Simulation summary

[DFT (PBEsol)] tetragonal Gd₄Fe₃ReSi₄ [I4̄2m]: unit cell volume (24 atoms) = 432.3 Å³
[r²SCAN+rVV10] LiSiAsTe [Pca21]: unit cell volume (Z = 4) = 395.7 Å³
[r2SCAN meta-GGA] rhombohedral Sr₂HfGeO₆ [R3̄]: unit cell volume (hexagonal axes, Z = 3) = 369.0 Å³
[r²SCAN+rVV10] orthorhombic Sr₂Ge₂Bi [Cmmm]: unit cell volume = 285.1 Å³, number of formula units Z = 2
[DFT (PBEsol)] Pt2NiCu4 [C2/m]: unit cell volume (14 atoms) = 175.4 Å³
[vdW-DF3-opt2] rhombohedral La₃Te₂I₂ [R3̄m]: unit cell volume (hexagonal axes, 21 atoms) = 764.6 Å³
[r²SCAN+rVV10] monoclinic Mg₄GeSe₆ [Cc]: unit cell volume = 1105 Å³, number of atoms in the cell = 44
[PET-OMAD-S (machine-learned potential)] tetragonal NbSiC₂ [P4̄m2]: unit cell volume = 97.35 Å³, number of formula units Z = 2, volume per atom = 12.17 Å³
[r2SCAN meta-GGA] orthorhombic RbCuO₂ [Cmcm]: unit cell volume (16 atoms) = 314.1 Å³, volume per atom = 19.63 Å³
[r2SCAN meta-GGA] Ru3Pt3Ga [P-1]: unit cell volume = 803.6 Å³, number of atoms in the cell = 56, volume per atom = 14.35 Å³
[DFT (PBEsol)] hexagonal Ir₂BC [P6̄m2]: unit cell volume = 170.1 Å³, number of formula units Z = 4, volume per atom = 10.63 Å³
[PET-OMat-S (machine-learned potential)] rhombohedral PdCo₂RhO₆ [R3]: unit cell volume (hexagonal axes) = 309.5 Å³, number of formula units Z = 3
[r²SCAN+rVV10] rhombohedral NaBiSe₂ [R3̄m]: unit cell volume (hexagonal axes, Z = 3) = 316.7 Å³, volume per atom = 26.39 Å³
[DFT (PBE)] orthorhombic CeHf₃N₅ [Cmcm]: unit cell volume = 462.6 Å³, number of atoms in the cell = 36, volume per atom = 12.85 Å³
[CHGNet 0.3.0 (machine-learned potential)] trigonal HgZn₂SeTe₂ [P3m1] (remark: doubtful: it relaxed to a cell whose proportions differ from the given one's by over 8%): unit cell volume = 176.5 Å³, number of formula units Z = 1, volume per atom = 29.42 Å³
[DFT (PBE)] cubic Rb₃PBr₆ [Fm3̄m]: unit cell volume = 1585 Å³, number of atoms in the cell = 40